Computed values

## diamond-cubic Ge [Fd-3m], As on Ge's site next to Bi on Ge's site
r²SCAN results
binding energy (positive if they attract) (As_Ge(+1) + Bi_Ge(+1) → As_Ge–Bi_Ge(+2)): -0.31 eV

## beta-Ga2O3 [C2/m], F on O's site next to N on O's site
HSE06 results
remark: F_O–N_O(+4) may not be converged
binding energy (positive if they attract) (Fermi level at the host's own trapped hole's level): -1.98 eV

## CuAu-I ordered InGaAs2, nearest-neighbor Sn_{In}–Sn_{In} pair, ordered alloy phase
r²SCAN results
remark: Sn_In–Sn_In(+2) can rearrange into a lower defect
binding energy (positive if they attract) (Sn_In(+1) + Sn_In(+1) → Sn_In–Sn_In(+2)): -0.25 eV

## alpha-Al2O3, nearest-neighbor O_{i}–O_{i} pair
PBE0 results
remark: O_i–O_i(-4) may not be converged
binding energy (positive if they attract) (O_i(-2) + O_i(-2) → O_i–O_i(-4)): 0.08 eV

## romarchite (SnO), nearest-neighbor v_{O}–v_{Sn} pair
HSE06 results
binding energy (positive if they attract) (v_O(+2) + v_Sn(-2) → v_O–v_Sn(0)): 1.40 eV

## hexagonal La2O3 [P-3m1, #164], nearest-neighbor N_{O}–N_{O} pair
PBE0 results
remark: the host may rearrange around N_O(+2); the host may rearrange around N_O(+1); a level of N_O–N_O may be missing
binding energy (positive if they attract) (N_O(+1) + N_O(+2) → N_O–N_O(+3)): 4.08 eV

## sphalerite-type CdTe, nearest-neighbor Cl_{Te}–Cl_{Te} pair
HSE06 results
remark: the host may rearrange around Cl_Te–Cl_Te(0)
binding energy (positive if they attract) (Cl_Te(+1) + Cl_Te(+1) + 2 e⁻ → Cl_Te–Cl_Te(0)): 0.22 eV

## wurtzite ZnO [P6_3mc, #186], nearest-neighbor N_{O}–Na_{Zn} pair
HSE06 results
remark: a level of Na_Zn may be missing
binding energy (positive if they attract) (N_O(0) + Na_Zn(-1) → N_O–Na_Zn(-1)): 0.36 eV